When MnFeCo2 in Fm-3m (double counting: fixed, kelvin: 600) is calculated with PBEsol+DMFT at 600 K with a fixed double counting, the smaller of the magnetic-ion shares of the valence and conduction band edge states in DMFT, taken as 0 when no gap exists or a wide band sets it is 0.0 %.
We ran r²SCAN+rVV10 on CuAu-ordered GaP0.5As0.5 and found that its mean atomic volume is 21.3 Å^3/atom.
When B2 LiAg (biaxial ε_∥ = +1%, (110) plane) is calculated with DFT-r2SCAN, the lowest zone-centre optic mode frequency (negative when imaginary) is 307.7 cm⁻¹.
When RuV2Cl6 in R-3 is calculated with r²SCAN+rVV10, the net magnetization is 0.00 μ_B/atom.
We ran DFT-PBEsol on GaAlN2 in P3m1 (+1% biaxial strain in the (0001) plane) and found that its strain energy E_s is 2.875 meV/atom and its direction-averaged in-plane stress σ_ip (positive for tension) is 4.295 GPa.
When Ba2NiTcO6 in Fm-3m is calculated with DFT-r2SCAN, the ΔH_f is -2.22 eV per atom.
We ran DFT-r2SCAN on SrPtF6 in R-3 and found that its mean atomic volume is 12.8 Å^3/atom.
When LiSc2Cu3P4 in P3m1 is calculated with r²SCAN+rVV10, for the best-conducting or the mean polarisation (remark: above a zero of ε1 at 1.57 eV that is too damped to count), the energy of the first plasmon for the polarisation of highest conductivity or averaged over polarisations is 18.57 eV.
When Li2MnN2H2 in Ibam is calculated with r²SCAN+rVV10, the crystallographic density D_x is 2.77 g/cm³, the decomposition energy (negative if stable) is 43 meV/atom and the E_coh per atom is 3.57 eV per atom.
We ran RPBE on Y2Se2Te in I-4m2 and found that its mean atomic volume is 35.5 Å^3/atom.
When FePO4·H2O in C2/c is calculated with r²SCAN+U, the computed minimum direct band gap is 2.33 eV.
We ran DFT-HSE06 on Ca25Mg2O27 in R-3m and found that its computed band gap is 5.42 eV.
We ran r²SCAN+U on Li2AlVO4 in Imma and found that its net magnetization is 0.00 μ_B/atom.
We ran DFT-PBEsol on ordered ZnSe0.5Te0.5 in R3m ([0001] axis strained uniaxially by +2%) and found that its computed direct gap E_g,dir is 0.414 eV. As measured, unstrained ZnSe0.5Te0.5 (alloy, F-43m) has a band gap of 2.12 eV.
When tellurite (tellurium(IV) oxide) (temperature: 300, bands: hse06, carriers: holes, doping: 19) is calculated with r²SCAN's bands fitted to HSE06's (with spin-orbit coupling), the E_g of the adopted band structure in HSE06 with spin-orbit interaction is 3.34 eV.
We ran r²SCAN+rVV10 on BaAg2Te2 in Pnma and found that its electron effective mass is 0.48 m_e.